Simulation summary

r²SCAN+rVV10 gives CaAlC (R-3m) a ratio of absorption cross-section to particle volume for a small sphere suspended in water at wavelengths of 400 to 700 nm of 13 μm²/μm³ and a ratio of absorption cross-section to particle volume for a small sphere suspended in water at wavelengths of 700 to 1350 nm of 15 μm²/μm³.
r²SCAN predicts that Sc3FeGe3 (scandium iron germanide) (C2/m, monoclinic) (remark: metallic, and in good metals electrons carry most of the heat) has a Pugh's ratio B/G of 1.55, a speed of sound (longitudinal) of 5.85 km s⁻¹, a shear-wave speed cs of 3.45 km s⁻¹, a mean sound velocity vm of 3.82 km s⁻¹, a Debye temperature TD of 434 K and a κph,min of 1.0 W m⁻¹ K⁻¹.
r²SCAN+rVV10 gives C6H20N6O8Pt (P-1) a nearest-neighbour bond length d(O–H) of 1.00 Å, a nearest-neighbour bond length d(N–H) of 1.02 Å, a nearest-neighbour bond length d(C–H) of 1.09 Å, a nearest-neighbour bond length d(O–N) of 1.24 Å, a nearest-neighbour bond length d(C–N) of 1.29 Å and a nearest-neighbour bond length d(Pt–N) of 2.01 Å.
r²SCAN+U gives KCo(HCO2)3 (P6322) an abs(CQ) for Co of 100 MHz, a position of the highest-frequency peak in the cobalt NQR spectrum of 21.5 MHz, a Vzz(H) of 2.55 ×10²¹ V/m², a η of the EFG at H of 0.03, an abs(CQ) for H of 0.176 MHz and a position of the highest-frequency peak in the hydrogen NQR spectrum of 0.133 MHz.
r²SCAN gives YAgIn intermetallic (P6_3/mmc, hexagonal) a CIELAB lightness L* of 74, a CIELAB red-green coordinate a* of 8, a b* value of 11 and a CIELAB chroma C* of 14.
r²SCAN+rVV10 predicts that a Ca2Sn(001)/ferroelectric orthorhombic HfO2(100) stack has a work of separation (WoS) of 1.23 J/m², a shortest interatomic distance across the interface of 2.24 Å and an interfacial dipole of -0.934 eV.
r²SCAN gives cubic LaGaO3 an electron polaron coupling constant α of 2.45, an Eb (electron polaron) of 148 meV, an electron polaron mass of 1.0 m₀, a Fröhlich electron-phonon coupling parameter for holes of 4.49 and a hole polaron binding energy of 280 meV.
HSE06+D3(BJ) predicts that V2O5 (vanadium oxide) (P-1, triclinic) (uniaxial [100] strain of -1%) has a lowest zone-centre optic mode frequency (negative when imaginary) of 78.84 cm⁻¹.
r²SCAN predicts that CaOCl (C2/m, monoclinic) (remark: doubtful: two programs disagree under PBEsol) has a c of 9.161 Å.
r²SCAN gives TiRh3Ga2 intermetallic (P4/mmm, tetragonal) a partial DOS of Ti 3d states at EF per eV and Ti atom of 1.10, a partial DOS of Rh 4d states at EF per eV and Rh atom of 0.36, a partial DOS of Ga 4s states at EF per eV and Ga atom of 0.039 and a partial DOS of Ga 4p states at EF per eV and Ga atom of 0.12.
r²SCAN gives the point defect Vac_{O}^0 in Sr3V2O8 (strontium vanadium oxide) (R-3m, rhombohedral) (Wyckoff position 6c at (0, 0, 0.32), O-rich limit) an unrelaxed defect formation energy of 5.73 eV and a net magnetic moment change Δμ of 0.0 Bohr magnetons.
r²SCAN+rVV10 with HSE06 band edges gives R-3m LaCuO2(01-12) on P-3m1 La2O2S(01-11) a barrier height for holes going from LaCuO2 to La2O2S of 0.02 eV and a barrier height for electrons going from La2O2S to LaCuO2 of -0.25 eV.
HSE06 predicts that monoclinic Cu2SiS3 has a volume of 17.8 Å³/atom.
r²SCAN gives type-VIII clathrate Si an electron polaron coupling constant α of 0.010, an Eb (electron polaron) of 0.49 meV, an electron polaron mass of 1.0 m₀, a Fröhlich electron-phonon coupling parameter for holes of 0.008, a hole polaron binding energy of 0.37 meV and an effective mass of the hole polaron of 0.43 m₀.
PBEsol predicts that scheelite LiLuF4 has a ΔEf of -3.71 eV atom⁻¹.
r²SCAN+rVV10 gives an In(001) contact to 1L MoTe2 an unrelaxed interfacial cleavage energy of 0.424 J/m², an interface distance d of 3.374 Å, a WF of the contact of 4.030 eV and a vacuum level shift on adding the 2D layer of 0.142 eV.
r²SCAN+rVV10 predicts that BaTcO4I (C2/m, monoclinic) has a me* (DOS) of 9.8 m₀, an effective DOS Nc (T = 300 K) of 7.7e+20 per cm³, an E_CB2 − E_CB1 of 0.01 eV, a hole mass of 1.8 m₀, a m*_DOS,h of 7.6 m₀ and a VB effective density of states at 300 K of 5.3e+20 per cm³.
MS-PBEl predicts that the point defect S_{Se} (site 1 of 4) in ZrSn3Se8 (zirconium tin selenide) (P-1, triclinic) (1/16 substitution) has a computed gap between the highest occupied and lowest unoccupied levels of 0.082 eV.
r²SCAN+rVV10 gives a Ca2N contact to 1L PtTe2 an unrelaxed interfacial cleavage energy of 1.39 J/m², an interface distance d of 2.80 Å, a WF of the contact of 3.60 eV and a vacuum level shift on adding the 2D layer of 0.837 eV.
r²SCAN gives Ba2Pt5B4 (barium platinum boride) (C2/m, monoclinic) an unscreened Drude plasma energy of 3.22 eV, a lowest unscreened intraband plasma energy over electric-field directions of 2.07 eV, a solar absorptance at zero transmittance of 49 %, a luminous transmittance T_lum for a 10 nm thin film of 32 %, an energy width ΔE of the hyperbolic window of 0.25 eV and an average interband contribution to Im(ε) in the 800–2500 nm range of 22.
r²SCAN gives an isolated Ga solute atom in SnGe7 (tin germanide) (P-43m, cubic) (remark: it replaces Sn; with a chemical potential of 0.0 eV for the replaced atom) a solution energy relative to the elemental solute of -0.20 eV.
r²SCAN predicts that rock salt SnS (Fm-3m, cubic) has a mean net atomic charge of Sn from Bader analysis of 1.06 e and a mean net atomic charge of S from Bader analysis of -1.06 e.
r²SCAN+D4 predicts that cubic FeV2O4 has a lattice parameter along the a axis of 8.355 Å. Experimentally, it has a = 8.49 Å (H1_1 (spinel type), diffraction).
r²SCAN+rVV10 predicts that LaGaSe2 (lanthanum gallium selenide) (Cm, monoclinic) has a lattice vibrational free energy at 50 K of 23 meV atom⁻¹, a lattice vibrational free energy at 100 K of 18 meV atom⁻¹, a lattice vibrational free energy at 200 K of -5 meV atom⁻¹, a lattice vibrational free energy at 298 K of -41 meV atom⁻¹, a lattice vibrational free energy at 600 K of -192 meV atom⁻¹ and a lattice vibrational free energy at 1000 K of -453 meV atom⁻¹.
HSE06 predicts that Zr4In2CO (P-3m1, trigonal) has a volume of 17.7 Å³/atom.
r²SCAN gives Ce3Mn2N6 (I4/mmm) a computed E_gap of 0.00 eV.
r²SCAN gives Ba5InSi2 (barium indium silicide) (I4/mcm, tetragonal) an intraband plasma frequency of 1.39 eV, an rms band velocity at the Fermi level of 2.44 ×10⁵ m/s, a ρ0λ product of 71.4 ×10⁻¹⁶ Ω m², a min. plasma freq. of 0.92 eV, an ωp,max of 1.58 eV and an electrical resistivity times electron mean free path (ρ·λ) for transport along the best axis of 59.2 ×10⁻¹⁶ Ω m².
r²SCAN predicts that V12Ga3Si (vanadium gallium silicide) (Pmmm, orthorhombic) has a net magnetization of 0.00 Bohr magnetons per atom.
r²SCAN shifted to the HSE06 gap gives Ga2SiF6 (Fm-3m) a direct absorption edge (α = 10 μm⁻¹) of 5.55 eV, a direct contribution to the absorption coefficient at 589 nm of 0.00 per μm and a η_max of an ideal 0.5 μm thick solar cell (direct transitions only) of 0.0 %.
r²SCAN+rVV10 shifted to the HSE06 gap predicts that C2H4N4S (P21/c) has a long-wavelength limit of the optical refractive index n∞ of 1.87, a clamped-ion dielectric permittivity ε(∞) of 3.48, an optical constant n at 589 nm of 1.91, a double refraction at long wavelengths of 0.302, a Δn at 589 nm of 0.337 and an Abbe coefficient of 24.
r²SCAN gives Pd4Cu3Si (I4/mmm) a ratio of absorption cross-section to particle volume for a small sphere suspended in water at wavelengths of 400 to 700 nm of 21 μm²/μm³ and a ratio of absorption cross-section to particle volume for a small sphere suspended in water at wavelengths of 700 to 1350 nm of 5.1 μm²/μm³.
r²SCAN gives CsRe(CN)3 (Fm-3m, cubic) a per-atom electron population of the occupied N(2p) states of 3.8 and an occupied N 2p band centre relative to EF of -6.12 eV.